Q: What does revPBE give for cubic Sr<sub>2</sub>HfSnO<sub>6</sub> in Fm-3m?
A: The unit-cell volume (Z = 4) is 576.4 Å³ and the volume per atom is 14.41 Å³.

Task: estimate the DFT-LDA result for rhombohedral Sc<sub>2</sub>YAlO<sub>6</sub> in R3.
Answer: volume of the unit cell (hexagonal axes, 30 atoms) 325.7 Å³ and volume per atom 10.86 Å³

Q: What does GFN1-xTB (tight binding) give for trigonal Ti<sub>2</sub>S<sub>3</sub>Se in P3m1 (remark: doubtful: it relaxed to a cell whose proportions differ from the given one's by over 8%)?
A: The unit cell volume is 105.3 Å³, the number of atoms in the cell is 6 and the volume per atom is 17.54 Å³.

Q: What does r2SCAN meta-GGA give for zirconium copper tin carbide (Zr4CuSnC2) in P-6m2, hexagonal?
A: The cell volume V (Z = 1) is 136.1 Å³.

Task: estimate the PET-OMAD-S (machine-learned potential) result for hexagonal RbAlSbH in P6<sub>3</sub>mc.
Answer: unit cell volume 213.0 Å³ and number of formula units Z 2

Q: What does MACE-MPA-0 (machine-learned potential) give for orthorhombic YLuHf<sub>4</sub>Zr<sub>2</sub> in Pmm2?
A: The unit-cell volume is 195.1 Å³ and the number of formula units Z is 1.

Q: What does rVV10 give for trigonal Hf<sub>3</sub>S<sub>4</sub>Se<sub>2</sub> in P3m1?
A: The conventional cell volume is 213.5 Å³ and the number of formula units Z is 1.

Q: What does r2SCAN meta-GGA give for cubic Mg<sub>3</sub>NF<sub>3</sub> in Pm-3m?
A: The volume of the conventional unit cell is 74.41 Å³, the number of atoms in the cell is 7 and the volume per atom is 10.63 Å³.

Q: What does r2SCAN meta-GGA give for triclinic Li<sub>7</sub>TaO<sub>6</sub> in P1?
A: The cell volume is 125.0 Å³ and the number of atoms in the cell is 14.

Task: estimate the r2SCAN meta-GGA result for orthorhombic Ni<sub>8</sub>ZnGe<sub>2</sub> in Immm.
Answer: cell volume V 253.2 Å³, number of formula units Z 2 and volume per atom 11.51 Å³

Task: estimate the r2SCAN meta-GGA result for V5Al in Cmmm.
Answer: volume of the conventional unit cell 162.9 Å³ and number of atoms in the cell 12

Task: estimate the optPBE-vdW result for Au2Al3Zn in Pn-3m.
Answer: volume of the conventional unit cell 226.3 Å³ and number of atoms in the cell 12

Q: What does r2SCAN meta-GGA give for tetragonal MgCu<sub>6</sub>Zn in P4/mmm?
A: The cell volume (8 atoms) is 99.53 Å³.

Q: What does r2SCAN meta-GGA give for rock-salt barium sulfide in Fm-3m?
A: The cell volume is 264.9 Å³ and the number of atoms in the cell is 8.

Q: What does r2SCAN meta-GGA give for rhombohedral Sr<sub>6</sub>CaZr(BO<sub>3</sub>)<sub>6</sub> in R-3?
A: The conventional cell volume (hexagonal axes) is 1225 Å³ and the number of atoms in the cell is 96.

Q: What does r2SCAN meta-GGA give for orthorhombic ScVSb in Pnma?
A: The unit-cell volume (12 atoms) is 243.7 Å³.